According to DFT (r2SCAN), LiBa2ReN4 in P2_1/m (at 300 K) has a v_median of heat carriers along the axis of largest κ of 1.8 km/s and a κ-weighted median phonon lifetime for transport along the most conductive direction of 11 ps.
According to DFT (r2SCAN), Mg3InGaO6 in R3m (at 600 K) has a v_median of heat carriers along the axis of largest κ of 2.7 km/s and a κ-weighted median phonon lifetime for transport along the most conductive direction of 4.6 ps.